Within optB86b-vdW, tetragonal Pd1 Pt1 Si1 [P4/nmm, #129] is found to have a conventional cell volume of 88.01 Å³, a number of atoms in the cell of 6 and a volume per atom of 14.67 Å³. orthorhombic Ga1 Re5 [Cmmm, #65] was studied in rev-vdW-DF2, where its unit-cell volume (12 atoms) equals 177.5 Å³.